First-principles data

| Crystal | Symmetry | Functional | Result |
|---|---|---|---|
| CuO2 | R-3m | LDA | cell volume (hexagonal axes, 9 atoms) 82.52 Å³ |
| AlCoAc | C2/m | r²SCAN | conventional cell volume (12 atoms) 272.9 Å³; volume per atom 22.74 Å³ |
| Au2ZrGa | Fm-3m | r²SCAN | conventional cell volume (Z = 4) 289.9 Å³ |
| Pd2RaBaO6 | P3m1 | PET-MAD-S 1.6 (machine-learned potential) | volume of the conventional unit cell 151.0 Å³; number of formula units Z 1 |
| InPtMg2Sr | I4mm | r²SCAN | unit cell volume (Z = 2) 247.4 Å³ |
| AlZr2Y | P4/mmm | rVV10 | conventional cell volume 91.47 Å³; number of formula units Z 1 |
| PbCdSTe | R3m | PBE | cell volume (hexagonal axes) 332.0 Å³; number of atoms in the cell 12; volume per atom 27.67 Å³ |
| Ba2Sb | Fm-3m | PBEsol | unit cell volume (12 atoms) 534.7 Å³ |
| Co2Sr2O5 | Pmc21 | r2SCAN+U | volume of the conventional unit cell (36 atoms) 479.5 Å³ |
| Co2KAs2 | I4/mmm | r2SCAN+rVV10 | unit cell volume 187.2 Å³; number of atoms in the cell 10 |
| Ti2ScCaBa2O9 | P-3m1 | HSE06 | volume of the conventional unit cell (Z = 1) 192.1 Å³; volume per atom 12.81 Å³ |
| delafossite copper gallium oxide | R-3m | HSE06 | unit cell volume (hexagonal axes) 131.8 Å³; number of formula units Z 3; volume per atom 10.98 Å³ |